DFT results

1. orthorhombic Dy$_3$GaO$_6$ (Cmc2$_1$, no. 36): DFT-r2SCAN Dy root mean square displacement (1D RMSD) at 0 K 0.030 angstrom, Ga root mean square displacement (1D RMSD) at 0 K 0.036 angstrom, O root mean square displacement (1D RMSD) at 0 K 0.054 angstrom